First-principles data

Ti$_{2}$AgAl$_{8}$ in P4/mmm, no. 123
functional: PBEsol+DMFT
electronic heat capacity coefficient γ: 11.13 mJ/(mol K²)

CaPt$_{2}$Zn$_{9}$ in I4$_{1}$/amd, no. 141
functional: r2SCAN
energy above hull: 10 meV/atom
cohesive energy: 2.64 eV/atom
states at Fermi level: 0.49 per eV per atom
unenhanced Sommerfeld coefficient: 13.9 mJ/(mol K²)
density: 8.88 g/cm³
formation energy with spin-orbit coupling: -0.408 eV/atom

HfNb3O8 in R-3m, +2% biaxial strain in the (0001) plane, other dimensions held
functional: PBEsol+DMFT
electronic heat capacity coefficient γ: 50.36 mJ/(mol K²)

FePd8 in I4/mmm
functional: r2SCAN
energy above hull: 0.0 meV/atom
cohesive energy: 4.27 eV/atom
states at Fermi level: 0.76 per eV per atom
unenhanced Sommerfeld coefficient: 16.11 mJ/(mol K²)
density: 11.4 g/cm³

Cu$_{2}$HgGeTe$_{3}$S in Cm, no. 8
functional: r2SCAN+rVV10
vibrational entropy (50 K): 62.4 J/(mol K)
vibrational entropy (100 K): 142.4 J/(mol K)
vibrational entropy (200 K): 256.0 J/(mol K)
vibrational entropy (298 K): 330.4 J/(mol K)
vibrational entropy (600 K): 466.4 J/(mol K)
vibrational entropy (1000 K): 568.0 J/(mol K)

Mg$_{4}$Zn$_{2}$Ga$_{5}$ in P2/m, no. 10
functional: r2SCAN
energy above hull: 63 meV/atom
cohesive energy: 2.28 eV/atom
states at Fermi level: 0.32 per eV per atom
unenhanced Sommerfeld coefficient: 8.1 mJ/(mol K²)
density: 4.90 g/cm³

ThMgIr$_{4}$ in F$\bar{4}$3m, no. 216
functional: r2SCAN
energy above hull: 0.0 meV/atom
cohesive energy: 6.65 eV/atom
states at Fermi level: 0.60 per eV per atom
unenhanced Sommerfeld coefficient: 8.46 mJ/(mol K²)
density: 15.96 g/cm³
formation energy with spin-orbit coupling: -0.645 eV/atom

K3Ta(O2)4 in I-42m
functional: r2SCAN
vibrational entropy (50 K): 40 J/(mol K)
vibrational entropy (100 K): 108 J/(mol K)
vibrational entropy (200 K): 223 J/(mol K)
vibrational entropy (298 K): 311 J/(mol K)
vibrational entropy (600 K): 493 J/(mol K)
vibrational entropy (1000 K): 640 J/(mol K)